DFT results

r²SCAN+rVV10 run on CuIn2NaSe4 [I-4, No. 82] finished: field gradient Vzz (Na) = 0.022 ×10²¹ V/m², field gradient's asymmetry (Na) = 0.00, quadrupole coupling size (Na) = 0.055 MHz, highest NQR line (Na) = 0.028 MHz, field gradient Vzz (Cu) = 1.87 ×10²¹ V/m², field gradient's asymmetry (Cu) = 0.00
r2SCAN run on Li4NaO5Ta [C2/m, No. 12] finished: cohesive energy with spin-orbit coupling = 5.09 eV/atom
HSE06 run on CuAu-I ordered InGaAs2 [P-4m2], Si on In's site next to Sn on In's site, an ordered alloy (remark: shallow levels aren't counted) finished: only stable charge = 2 e
r2SCAN run on Hf2NbCo [P4/mmm] finished: mean Bader charge (Hf) = 1.00 e, mean Bader charge (Nb) = -0.62 e, mean Bader charge (Co) = -1.39 e
r²SCAN+rVV10 with HSE06 band edges run on ordered AlSb0.5As0.5 [P-4m2, No. 115], As_Al, in the growth limit that most favours this defect finished: formation energy with Fermi level at valence band top (charge +2) = 1.44 eV, formation energy with Fermi level at valence band top (charge +1) = 1.61 eV, formation energy with Fermi level at valence band top (charge 0) = 2.25 eV, formation energy with Fermi level at valence band top (charge -1) = 3.92 eV, formation energy with Fermi level at valence band top (charge -2) = 5.63 eV
r2SCAN run on KNaGeO3 [Pna21] finished: net magnetic moment = 0.00 μB/atom
r2SCAN run on Ag3F8Se [C222, No. 21] finished: volume = 17.6 Å³/atom
r²SCAN with HSE06 band edges run on Sr2Ti3O8 [C2/m], La on Sr's site, in the growth that favours it most (remark: further charges may be stable) finished: formation energy with Fermi level in mid gap = -1.45 eV
HSE06 run on CaF2 [Fm-3m], vacancy of Ca next to a vacancy of Ca (remark: v_Ca–v_Ca(-4) may not be converged) finished: binding energy (positive if they attract) (v_Ca(-2) + v_Ca(-2) → v_Ca–v_Ca(-4)) = -2.21 eV
r2SCAN run on Mo2NiP3 [C2/m] finished: elastic constant (C11) = 377 GPa, elastic constant (C12) = 127 GPa, elastic constant (C13) = 120 GPa, elastic constant (C22) = 268 GPa, elastic constant (C23) = 147 GPa, elastic constant (C33) = 374 GPa
r²SCAN+U+rVV10 run on Br8H2MoTl [P-1, No. 2] finished: magnetisation = 0.035 T
PBEsol run on Au2ZnSiS3Se [Cm] (remark: doubtful: it relaxed to a cell whose proportions differ from the given one's by over 8%) finished: lowest optical phonon at the zone centre (negative if imaginary) = 25.21 cm⁻¹, onset of strong absorption (10 per μm) = 2.094 eV, reflectance at 589 nm = 33.50 %, refractive index at 589 nm = 3.681, extinction coefficient at 589 nm = 0.479, refractive index at 193 nm = 1.998
HSE06 run on GaSc4Zn3 [R-3m, No. 166] finished: density of states within about 0.2 eV of the Fermi level = 0.560 states/eV per atom
r²SCAN with spin–orbit coupling run on Mg2N3Ta [Cmc21, No. 36], free holes finished: Seebeck coefficient at 600 K (doping 1e+18 per cm³) = 782 μV/K, Seebeck coefficient at 600 K (doping 1e+19 per cm³) = 584 μV/K, Seebeck coefficient at 600 K (doping 1e+20 per cm³) = 387 μV/K, Seebeck coefficient at 600 K (doping 1e+21 per cm³) = 196 μV/K
r2SCAN run on AuPdTi2 [P4/mmm, No. 123] finished: mean spins with what they induce (Ti) = 0.97 μB
r2SCAN run on Cu2Rh3Sb [P-3m1, No. 164] finished: mean Bader charge (Rh) = -0.39 e, mean Bader charge (Cu) = 0.22 e, mean Bader charge (Sb) = 0.72 e